r2SCAN+rVV10 run on Li2MgHfS4 in C2/m, monoclinic finished: formation energy = -1.73 eV/atom
OFR2 run on Sn3Se4 in C2/m, monoclinic (remark: doubtful: it includes the strain energy of another functional's geometry) finished: formation energy = -0.37 eV/atom
r²SCAN run on V2MoSn in Ama2, orthorhombic finished: formation energy = -0.12 eV/atom
GAM run on In4NSb2As in Pm, monoclinic finished: formation energy = 0.18 eV/atom
r²SCAN run on V2Mn3Ga in Cmmm finished: formation energy = -0.28 eV/atom
PBEsol run on NbTa5C6 in P-3m1, trigonal finished: formation energy = -0.68 eV/atom
optB86b-vdW run on Ca3SrNb2O9 in P-3m1, trigonal (remark: doubtful: it includes the strain energy of another functional's geometry) finished: formation energy = -3.03 eV/atom
r2SCAN+rVV10 run on Y3SnTe2 in Immm, orthorhombic finished: formation energy = -1.43 eV/atom